Calculated properties

| Crystal | Symmetry | System | Method | Remark | Result |
|---|---|---|---|---|---|
| TaNiAs2 | Pnma | - | r²SCAN | - | energy above hull 20 meV/atom; cohesive energy 5.04 eV/atom; states at Fermi level 0.33 per eV per atom; unenhanced Sommerfeld coefficient 3.08 mJ/(mol K²); density 10.53 g/cm³; formation energy with spin-orbit coupling -0.452 eV/atom |
| ScNi₂Al₂ | No. 129 | - | PBEsol+DMFT | - | electronic heat capacity coefficient γ 7.430 mJ/(mol K²) |
| La₃NiO | No. 221 | - | PBEsol+DMFT | - | electronic heat capacity coefficient γ 18.365 mJ/(mol K²) |
| Cu2GaSe3 | Imm2 | - | r²SCAN | - | energy above hull 0.0 meV/atom; cohesive energy 3.50 eV/atom; states at Fermi level 0.50 per eV per atom; unenhanced Sommerfeld coefficient 7.02 mJ/(mol K²); density 5.65 g/cm³ |
| MnFeCrSe₄ | No. 91 | - | r²SCAN | - | energy above hull 38 meV/atom; cohesive energy 3.76 eV/atom; states at Fermi level 0.06 per eV per atom; unenhanced Sommerfeld coefficient 1.05 mJ/(mol K²); density 5.28 g/cm³ |
| Ti₂V₂Ga | No. 12 | - | r²SCAN | - | energy above hull 89 meV/atom; cohesive energy 4.50 eV/atom; states at Fermi level 0.62 per eV per atom; unenhanced Sommerfeld coefficient 7.35 mJ/(mol K²); density 5.78 g/cm³ |
| VW₆Mo₅ | No. 71 | - | r²SCAN | - | energy above hull 7 meV/atom; cohesive energy 6.76 eV/atom; states at Fermi level 0.44 per eV per atom; unenhanced Sommerfeld coefficient 12.5 mJ/(mol K²); density 14.53 g/cm³; formation energy with spin-orbit coupling -0.032 eV/atom |
| non-crystalline Sn₀.₅₄Al₀.₂₄Zn₀.₂₂O₁.₆₆ | - | - | r2SCAN+rVV10 | a learned potential made the glass | vibrational entropy at 300 K 2.26 k_B per atom; zero-point energy 71.9 meV/atom |
| Fe₂Pd₈Cu | No. 12 | - | r²SCAN | - | energy above hull 27 meV/atom; cohesive energy 4.31 eV/atom; states at Fermi level 0.61 per eV per atom; unenhanced Sommerfeld coefficient 15.8 mJ/(mol K²); density 10.83 g/cm³ |
| non-crystalline Ta₀.₅₃Ti₀.₂₈Nb₀.₁₁Si₀.₀₈O₂.₃₂ | - | - | r2SCAN+rVV10 | a learned potential made the glass | vibrational entropy at 300 K 2.27 k_B per atom; zero-point energy 75.0 meV/atom |
| TlHPO₃ | No. 14 | - | r²SCAN | - | isochoric heat capacity (50 K) 37.2 J/(mol K); isochoric heat capacity (100 K) 56.4 J/(mol K); isochoric heat capacity (200 K) 79.2 J/(mol K); isochoric heat capacity (298 K) 94.2 J/(mol K); isochoric heat capacity (600 K) 121.8 J/(mol K); isochoric heat capacity (1000 K) 135.6 J/(mol K) |
| La₈Co₂In₃ | No. 31 | - | r²SCAN | - | energy above hull 22 meV/atom; cohesive energy 4.06 eV/atom; states at Fermi level 0.68 per eV per atom; unenhanced Sommerfeld coefficient 20.8 mJ/(mol K²); density 6.82 g/cm³ |
| AcAlO₃ | No. 221 | - | r2SCAN, harmonic, at constant volume | - | harmonic heat capacity at 298 K by r2SCAN 95.5 J/(mol K) |
| FeSi-type RhSn | - | at 1.5 gigapascals | PBEsol+DMFT | - | electronic heat capacity coefficient γ 1.370 mJ/(mol K²) |
| Co7B3 | P63mc | - | r²SCAN | - | energy above hull 38 meV/atom; cohesive energy 5.30 eV/atom; states at Fermi level 0.50 per eV per atom; unenhanced Sommerfeld coefficient 11.8 mJ/(mol K²); density 8.22 g/cm³ |
| HfZnPd₆ | No. 123 | - | PBEsol+DMFT | - | electronic heat capacity coefficient γ 10.560 mJ/(mol K²) |
| Ti4VS8 | R-3m | - | r²SCAN | - | energy above hull 38 meV/atom; cohesive energy 5.14 eV/atom; states at Fermi level 0.35 per eV per atom; unenhanced Sommerfeld coefficient 10.8 mJ/(mol K²); density 3.47 g/cm³ |
| Gd3MnAlS7 | P63 | - | r²SCAN | - | vibrational entropy (50 K) 38 J/(mol K); vibrational entropy (100 K) 119 J/(mol K); vibrational entropy (200 K) 263 J/(mol K); vibrational entropy (298 K) 366 J/(mol K); vibrational entropy (600 K) 564 J/(mol K); vibrational entropy (1000 K) 715 J/(mol K) |
| YZrB₄ | No. 191 | - | PET-OMAD-S (machine-learned potential) | - | lowest optical phonon at the zone centre (negative if imaginary) 182.1 cm⁻¹; mean linear thermal expansion coefficient at 300 K 4.422 10⁻⁶/K; thermal expansion coefficient across the c axis at 300 K 2.300 10⁻⁶/K; thermal expansion coefficient along the c axis at 300 K 8.664 10⁻⁶/K; mean Grüneisen parameter at 300 K 0.989; heat capacity at constant pressure at 300 K 103.14 J/(mol K) |
| Hf₄MnCu | No. 123 | uniaxial [100] strain of +0.5% | PBEsol+DMFT | - | electronic heat capacity coefficient γ 32.916 mJ/(mol K²) |
| Ti₂O(PO₄)₂ | No. 2 | - | r²SCAN | - | isochoric heat capacity (50 K) 30 J/(mol K); isochoric heat capacity (100 K) 81 J/(mol K); isochoric heat capacity (200 K) 160 J/(mol K); isochoric heat capacity (298 K) 209 J/(mol K); isochoric heat capacity (600 K) 280 J/(mol K); isochoric heat capacity (1000 K) 306 J/(mol K) |
| Fe(NH₃)₂C₂O₄ | No. 15 | - | r2SCAN+U+rVV10 | - | vibrational entropy (50 K) 21 J/(mol K); vibrational entropy (100 K) 63 J/(mol K); vibrational entropy (200 K) 144 J/(mol K); vibrational entropy (298 K) 210 J/(mol K); vibrational entropy (600 K) 363 J/(mol K); vibrational entropy (1000 K) 504 J/(mol K) |
| Mg₃Pt₂Ga₃ | No. 63 | - | r²SCAN | - | energy above hull 59 meV/atom; cohesive energy 3.74 eV/atom; states at Fermi level 0.35 per eV per atom; unenhanced Sommerfeld coefficient 6.56 mJ/(mol K²); density 7.82 g/cm³; formation energy with spin-orbit coupling -0.598 eV/atom |
| MnAl6 | Cmcm | - | r²SCAN | - | isochoric heat capacity (50 K) 19.6 J/(mol K); isochoric heat capacity (100 K) 72.1 J/(mol K); isochoric heat capacity (200 K) 133.0 J/(mol K); isochoric heat capacity (298 K) 153.3 J/(mol K); isochoric heat capacity (600 K) 168.7 J/(mol K); isochoric heat capacity (1000 K) 172.2 J/(mol K) |
| TbRu₂CP | No. 63 | - | r²SCAN | - | energy above hull 0.0 meV/atom; states at Fermi level 0.30 per eV per atom; unenhanced Sommerfeld coefficient 3.60 mJ/(mol K²); density 9.20 g/cm³ |
| YIn₂ | No. 74 | - | r²SCAN | - | energy above hull 30 meV/atom; cohesive energy 3.53 eV/atom; states at Fermi level 0.58 per eV per atom; unenhanced Sommerfeld coefficient 4.08 mJ/(mol K²); density 6.88 g/cm³ |
| Ti₂Pt₆Cu₃Ag | No. 8 | - | PBEsol+DMFT | - | electronic heat capacity coefficient γ 13.18 mJ/(mol K²) |
| CaZnIn | Pnma | - | r²SCAN | - | energy above hull 0.0 meV/atom; cohesive energy 2.45 eV/atom; states at Fermi level 0.36 per eV per atom; unenhanced Sommerfeld coefficient 2.55 mJ/(mol K²); density 5.16 g/cm³ |
| Ce₆BO₆N₃ | No. 4 | - | r²SCAN | - | energy above hull 0.0 meV/atom; cohesive energy 6.74 eV/atom; states at Fermi level 0.47 per eV per atom; unenhanced Sommerfeld coefficient 17.6 mJ/(mol K²); density 6.94 g/cm³ |
| ErZnGa | No. 186 | - | r²SCAN | - | energy above hull 0.0 meV/atom; states at Fermi level 0.12 per eV per atom; unenhanced Sommerfeld coefficient 0.84 mJ/(mol K²); density 8.68 g/cm³ |
| Mg₂Cd₃Se₅ | No. 119 | - | r²SCAN | - | lowest optical phonon at the zone centre (negative if imaginary) 36.66 cm⁻¹; mean Grüneisen parameter at 300 K 0.444; heat capacity at constant pressure at 300 K 236.6 J/(mol K); entropy at 298.15 K 393.0 J/(mol K) |
| Y2Cu3AuGe4 | P-4m2 | - | r²SCAN | - | energy above hull 60 meV/atom; cohesive energy 4.38 eV/atom; states at Fermi level 0.36 per eV per atom; unenhanced Sommerfeld coefficient 8.5 mJ/(mol K²); density 8.12 g/cm³; formation energy with spin-orbit coupling -0.505 eV/atom |